DFT results

tetragonal Al8Fe4Mg in #139; r2SCAN meta-GGA; magnetic moment 0.6 Bohr magnetons per atom